Calculated properties

orthorhombic TaNb<sub>14</sub>Rh [No. 65] by r2SCAN -> mean Bader charge (Ta) -0.10 e, mean Bader charge (Nb) 0.11 e, mean Bader charge (Rh) -1.48 e
LaNi3Ga2 [P6/mmm] by r2SCAN -> mean Bader charge (La) 1.45 e, mean Bader charge (Ni) -0.48 e, mean Bader charge (Ga) 0.00 e